DFT results

CN₅NbTi₅ (P3m1, no. 156)
functional: PBEsol
conventional cell volume: 115.2 Å³
number of formula units Z: 1
volume per atom: 9.596 Å³

SSbSc₂ (Pmmn, no. 59)
functional: PBEsol
conventional cell volume (8 atoms): 168.2 Å³

Y3FeIn5 (P-62m)
functional: SevenNet-l3i5 (machine-learned potential)
remark: not the ground state
conventional cell volume (9 atoms): 219.8 Å³

Ba₂O₆TiZr (P4/mmm, no. 123)
functional: MACE-MPA-0+D3(BJ) (machine-learned potential)
conventional cell volume: 139.8 Å³
number of formula units Z: 1

Heusler alloy GeRu₂Ti
functional: r²SCAN+SOC
conventional cell volume (Z = 4): 220.3 Å³
volume per atom: 13.77 Å³

Cu3TeSe2 (Imm2)
functional: r²SCAN
conventional cell volume: 250.6 Å³
number of formula units Z: 2

La2Ni5Ga4 (Fmmm)
functional: r²SCAN
conventional cell volume: 739.2 Å³
number of formula units Z: 4

Ni
functional: PBEsol
conventional cell volume: 41.54 Å³
number of atoms in the cell: 4

Na2CoGaO4 (C2/m)
functional: SevenNet-l3i5 (machine-learned potential)
conventional cell volume (16 atoms): 164.3 Å³

InGa3Se3S (Pm)
functional: r²SCAN+D3(BJ)
conventional cell volume (16 atoms): 400.6 Å³

rutile NiF2 (P42/mnm)
functional: r²SCAN
remark: not the ground state
conventional cell volume (Z = 2): 66.36 Å³

Au₄K₃ (Cmcm, no. 63)
functional: r²SCAN
conventional cell volume: 807.8 Å³
number of atoms in the cell: 28
volume per atom: 28.85 Å³

MgGa2O4 (R3m)
functional: PBEsol
conventional cell volume (hexagonal axes, Z = 6): 433.8 Å³
volume per atom: 10.33 Å³

Ba₂O₁₃Y₂Zn₈ (Cm, no. 8)
functional: r²SCAN
conventional cell volume (50 atoms): 712.0 Å³

Pt3Se4Te2 (C2/m)
functional: PBEsol
remark: doubtful: it relaxed to a cell whose proportions differ from the given one's by over 8%
conventional cell volume (18 atoms): 394.3 Å³

Pd₃Ti₂V₄ (Fmm2, no. 42)
functional: PBEsol
conventional cell volume: 513.8 Å³
number of formula units Z: 4
volume per atom: 14.27 Å³

szmikite (MnSO₄·H₂O)
functional: r²SCAN+U
conventional cell volume (36 atoms): 385.6 Å³

As₂F₃Mn₂Ta (Cm, no. 8)
functional: r²SCAN+rVV10
conventional cell volume (Z = 2): 259.4 Å³

GeNiO₆Te (P3̄1c, no. 163)
functional: r²SCAN+U
conventional cell volume (18 atoms): 190.6 Å³
volume per atom: 10.59 Å³

Al₃IrMg₂ (P6₃/mmc, no. 194)
functional: r²SCAN
conventional cell volume (12 atoms): 199.3 Å³

PbMn2SnO8 (Cmmm)
functional: r²SCAN+U
conventional cell volume: 267.4 Å³
number of atoms in the cell: 24

Nb₃Sb₄Te₃ (Im3̄m, no. 229)
functional: r²SCAN
conventional cell volume: 969.2 Å³
number of formula units Z: 4

Cu₂MnS₂SnTe₂ (C2, no. 5)
functional: r²SCAN
conventional cell volume (16 atoms): 391.8 Å³

AgCs₂H₆Sc (Fm3̄m, no. 225)
functional: HSE06
conventional cell volume: 669.5 Å³
number of atoms in the cell: 40
volume per atom: 16.74 Å³

BiCd₂Sb₃Sr₄ (Cm, no. 8)
functional: HSE06
conventional cell volume (20 atoms): 688.0 Å³

Ag₄La (I4/mmm, no. 139)
functional: r²SCAN
conventional cell volume (10 atoms): 218.7 Å³
volume per atom: 21.87 Å³

Ca2SOCl2 (C2)
functional: LDA
conventional cell volume: 249.3 Å³
number of atoms in the cell: 12

Co₂MnPd (P4mm, no. 99)
functional: PET-OMat-S (machine-learned potential)
conventional cell volume: 51.25 Å³
number of atoms in the cell: 4

AgCuO₄Sc₂ (P6̄m2, no. 187)
functional: HSE06
conventional cell volume: 107.2 Å³
number of formula units Z: 1

Hg₃I₂S₂ (Imma, no. 74)
functional: HSEsol
conventional cell volume: 1766 Å³
number of formula units Z: 8

Sr2SnI3 (P-3m1)
functional: r²SCAN+rVV10
conventional cell volume (12 atoms): 498.4 Å³
volume per atom: 41.53 Å³

Mg2In2IBr3Cl2 (Fmmm)
functional: TPSSh
conventional cell volume: 1166 Å³
number of formula units Z: 4